Computed values

TiMoAl2 (Immm) by r2SCAN meta-GGA => unit-cell volume (8 atoms) 123.0 Å³
monoclinic Pd₄Rh (C2/m) by r2SCAN meta-GGA => unit-cell volume (10 atoms) 146.6 Å³
Ag2BiAsSnS6 (P312) by SevenNet-l3i5 (machine-learned potential) => unit-cell volume (Z = 1) 248.4 Å³
monoclinic BaLi₂SiSTe₃ (Cm) by DFT-LDA => unit-cell volume 435.8 Å³, number of formula units Z 2, volume per atom 27.24 Å³
Ca2ScNbO6 (Fm-3m) by MACE-MPA-0 (machine-learned potential) => unit-cell volume 530.6 Å³, number of formula units Z 4
CsCl-type CdAg by SCAN => unit-cell volume 36.75 Å³, number of atoms in the cell 2, volume per atom 18.38 Å³
monoclinic AlSbO₃S (P2₁/c) by r²SCAN+rVV10 => unit-cell volume 312.7 Å³, number of atoms in the cell 24
ThSbTe (P4/nmm) by SevenNet-0 (machine-learned potential) => unit-cell volume 181.0 Å³, number of atoms in the cell 6